Simulation summary

According to DFT (r2SCAN), Bi5Ru2O12 (No. 12) has a unit cell volume (Z = 2) of 547.2 Å³.